intermetallic Mg$_6$Rh$_5$In (Immm, no. 71)
functional: r2SCAN
E$_{hull}$: 6 meV atom⁻¹
cohesive energy E$_c$: 3.81 eV/atom
density of states at the Fermi level: 0.24 per eV per atom
band value of the electronic specific heat coefficient: 6.7 mJ/(mol K²)
crystallographic density D$_x$: 6.91 g cm⁻³

intermetallic MgAgZn$_2$ (Pmmn, no. 59)
functional: r2SCAN
E$_{hull}$: 41 meV atom⁻¹
cohesive energy E$_c$: 1.98 eV/atom
density of states at the Fermi level: 0.23 per eV per atom
band value of the electronic specific heat coefficient: 2.16 mJ/(mol K²)
crystallographic density D$_x$: 6.82 g cm⁻³

HfTi3Bi3 (R-3)
functional: r2SCAN
E$_{hull}$: 68 meV atom⁻¹
cohesive energy E$_c$: 4.08 eV/atom
density of states at the Fermi level: 0.44 per eV per atom
band value of the electronic specific heat coefficient: 7.35 mJ/(mol K²)
crystallographic density D$_x$: 9.31 g cm⁻³
formation enthalpy with spin-orbit coupling: -0.155 eV/atom

W-phase Zn$_2$MgY
functional: r2SCAN
E$_{hull}$: 0.0 meV atom⁻¹
cohesive energy E$_c$: 2.55 eV/atom
density of states at the Fermi level: 0.31 per eV per atom
band value of the electronic specific heat coefficient: 2.96 mJ/(mol K²)
crystallographic density D$_x$: 5.18 g cm⁻³

intermetallic La$_3$Ni$_2$Cu$_4$ (C2/m, no. 12)
functional: r2SCAN
E$_{hull}$: 10 meV atom⁻¹
cohesive energy E$_c$: 4.29 eV/atom
density of states at the Fermi level: 0.75 per eV per atom
band value of the electronic specific heat coefficient: 15.93 mJ/(mol K²)
crystallographic density D$_x$: 7.25 g cm⁻³

intermetallic V$_2$Ga (Pnma, no. 62)
functional: r2SCAN
E$_{hull}$: 31 meV atom⁻¹
cohesive energy E$_c$: 4.32 eV/atom
density of states at the Fermi level: 0.54 per eV per atom
band value of the electronic specific heat coefficient: 3.78 mJ/(mol K²)
crystallographic density D$_x$: 6.78 g cm⁻³

Sr2Rh3PtGa4 (P-4m2)
functional: r2SCAN
E$_{hull}$: 40 meV atom⁻¹
cohesive energy E$_c$: 4.47 eV/atom
density of states at the Fermi level: 0.38 per eV per atom
band value of the electronic specific heat coefficient: 9.0 mJ/(mol K²)
crystallographic density D$_x$: 8.35 g cm⁻³
formation enthalpy with spin-orbit coupling: -0.769 eV/atom

cobalt aluminum silicide (Co$_5$Al$_4$Si) (P4/mmm, no. 123)
functional: r2SCAN
E$_{hull}$: 15 meV atom⁻¹
cohesive energy E$_c$: 4.79 eV/atom
density of states at the Fermi level: 0.31 per eV per atom
band value of the electronic specific heat coefficient: 7.4 mJ/(mol K²)
crystallographic density D$_x$: 6.42 g cm⁻³

intermetallic FeRh$_2$ (Cmmm, no. 65)
functional: r2SCAN
E$_{hull}$: 60 meV atom⁻¹
cohesive energy E$_c$: 5.28 eV/atom
density of states at the Fermi level: 0.92 per eV per atom
band value of the electronic specific heat coefficient: 6.51 mJ/(mol K²)
crystallographic density D$_x$: 10.81 g cm⁻³

intermetallic RuPd$_3$Pt$_{12}$ (P4/mmm, no. 123)
functional: r2SCAN
E$_{hull}$: 9 meV atom⁻¹
cohesive energy E$_c$: 5.44 eV/atom
density of states at the Fermi level: 1.47 per eV per atom
band value of the electronic specific heat coefficient: 55.5 mJ/(mol K²)
crystallographic density D$_x$: 18.94 g cm⁻³
formation enthalpy with spin-orbit coupling: -0.020 eV/atom

intermetallic Ba$_7$Ga$_{10}$ (R$\bar{3}$m, no. 166)
functional: r2SCAN
E$_{hull}$: 36 meV atom⁻¹
cohesive energy E$_c$: 3.01 eV/atom
density of states at the Fermi level: 0.35 per eV per atom
band value of the electronic specific heat coefficient: 13.9 mJ/(mol K²)
crystallographic density D$_x$: 5.58 g cm⁻³

SnSr$_2$GeSe$_5$ (Cmc2$_1$, no. 36)
functional: r²SCAN+rVV10
E$_{hull}$: 25 meV atom⁻¹
cohesive energy E$_c$: 4.03 eV/atom
density of states at the Fermi level: 0.17 per eV per atom
band value of the electronic specific heat coefficient: 3.51 mJ/(mol K²)
crystallographic density D$_x$: 5.15 g cm⁻³
formation enthalpy with spin-orbit coupling: -1.255 eV/atom

Nd2Ni12As7 (P-6)
functional: r2SCAN
E$_{hull}$: 3 meV atom⁻¹
density of states at the Fermi level: 0.47 per eV per atom
band value of the electronic specific heat coefficient: 23.5 mJ/(mol K²)
crystallographic density D$_x$: 8.63 g cm⁻³

nickel iridium silicide (Ni$_6$Ir$_2$Si) (C2/m, no. 12)
functional: r2SCAN
E$_{hull}$: 65 meV atom⁻¹
cohesive energy E$_c$: 5.34 eV/atom
density of states at the Fermi level: 0.87 per eV per atom
band value of the electronic specific heat coefficient: 18.36 mJ/(mol K²)
crystallographic density D$_x$: 12.25 g cm⁻³
formation enthalpy with spin-orbit coupling: -0.139 eV/atom

Ca5Sn4 (C2/m)
functional: r2SCAN
E$_{hull}$: 23 meV atom⁻¹
cohesive energy E$_c$: 3.34 eV/atom
density of states at the Fermi level: 0.34 per eV per atom
band value of the electronic specific heat coefficient: 7.11 mJ/(mol K²)
crystallographic density D$_x$: 4.03 g cm⁻³
formation enthalpy with spin-orbit coupling: -0.734 eV/atom

intermetallic Zr$_2$Ir$_2$Ga (Immm, no. 71)
functional: r2SCAN
E$_{hull}$: 72 meV atom⁻¹
cohesive energy E$_c$: 6.57 eV/atom
density of states at the Fermi level: 0.72 per eV per atom
band value of the electronic specific heat coefficient: 8.45 mJ/(mol K²)
crystallographic density D$_x$: 11.72 g cm⁻³
formation enthalpy with spin-orbit coupling: -0.873 eV/atom

intermetallic Zr$_2$Ni$_9$Sn (P4/mmm, no. 123)
functional: r2SCAN
E$_{hull}$: 23 meV atom⁻¹
cohesive energy E$_c$: 5.03 eV/atom
density of states at the Fermi level: 0.16 per eV per atom
band value of the electronic specific heat coefficient: 4.4 mJ/(mol K²)
crystallographic density D$_x$: 9.02 g cm⁻³
formation enthalpy with spin-orbit coupling: -0.323 eV/atom

CaAu8Sn2 (Immm)
functional: r2SCAN
E$_{hull}$: 59 meV atom⁻¹
cohesive energy E$_c$: 3.51 eV/atom
density of states at the Fermi level: 0.30 per eV per atom
band value of the electronic specific heat coefficient: 7.8 mJ/(mol K²)
crystallographic density D$_x$: 13.34 g cm⁻³
formation enthalpy with spin-orbit coupling: -0.235 eV/atom

intermetallic Zr$_3$PdPt$_2$Zn$_3$ (P$\bar{6}$2m, no. 189)
functional: r2SCAN
E$_{hull}$: 0.0 meV atom⁻¹
cohesive energy E$_c$: 4.93 eV/atom
density of states at the Fermi level: 0.57 per eV per atom
band value of the electronic specific heat coefficient: 12.15 mJ/(mol K²)
crystallographic density D$_x$: 10.29 g cm⁻³
formation enthalpy with spin-orbit coupling: -0.825 eV/atom

lanthanum technetium bromide (La$_2$Tc$_2$Br) (P6$_3$/mmc, no. 194)
functional: r²SCAN+rVV10
E$_{hull}$: 0.0 meV atom⁻¹
cohesive energy E$_c$: 5.39 eV/atom
density of states at the Fermi level: 0.45 per eV per atom
band value of the electronic specific heat coefficient: 5.30 mJ/(mol K²)
crystallographic density D$_x$: 7.01 g cm⁻³

intermetallic LaCu$_6$Ga$_6$ (Immm, no. 71)
functional: r2SCAN
E$_{hull}$: 25 meV atom⁻¹
cohesive energy E$_c$: 3.69 eV/atom
density of states at the Fermi level: 0.23 per eV per atom
band value of the electronic specific heat coefficient: 7.0 mJ/(mol K²)
crystallographic density D$_x$: 8.06 g cm⁻³

intermetallic Ca$_4$Ga$_3$Sn (Pmm2, no. 25)
functional: r2SCAN
E$_{hull}$: 45 meV atom⁻¹
cohesive energy E$_c$: 3.12 eV/atom
density of states at the Fermi level: 0.51 per eV per atom
band value of the electronic specific heat coefficient: 9.60 mJ/(mol K²)
crystallographic density D$_x$: 3.70 g cm⁻³
formation enthalpy with spin-orbit coupling: -0.604 eV/atom

calcium platinum silicide (CaPt$_4$Si$_{12}$) (Im$\bar{3}$, no. 204)
functional: r2SCAN
E$_{hull}$: 95 meV atom⁻¹
cohesive energy E$_c$: 5.12 eV/atom
density of states at the Fermi level: 0.51 per eV per atom
band value of the electronic specific heat coefficient: 20.4 mJ/(mol K²)
crystallographic density D$_x$: 6.57 g cm⁻³
formation enthalpy with spin-orbit coupling: -0.369 eV/atom

Na2Cu2PuSe4 (C2/m)
functional: r2SCAN
E$_{hull}$: 0.0 meV atom⁻¹
cohesive energy E$_c$: 3.70 eV/atom
density of states at the Fermi level: 0.45 per eV per atom
band value of the electronic specific heat coefficient: 9.54 mJ/(mol K²)
crystallographic density D$_x$: 6.05 g cm⁻³
formation enthalpy with spin-orbit coupling: -1.121 eV/atom